According to HSE06 with spin–orbit coupling, free holes in cubic Na2HgPb [F-43m] has a highest power factor normalised by the relaxation time at room temperature of 1.1 ×10¹⁰ W/(m K² s), a highest power factor normalised by the relaxation time at 600 K of 3.8 ×10¹⁰ W/(m K² s) and a highest power factor normalised by the relaxation time at 900 K of 5.6 ×10¹⁰ W/(m K² s).
At the r²SCAN with spin–orbit coupling level, mobile electrons in monoclinic Al(TeO3)F [P2_1/c] shows a highest power factor normalised by the relaxation time at room temperature of 13 ×10¹⁰ W/(m K² s), a highest power factor normalised by the relaxation time at 600 K of 24 ×10¹⁰ W/(m K² s) and a highest power factor normalised by the relaxation time at 900 K of 31 ×10¹⁰ W/(m K² s).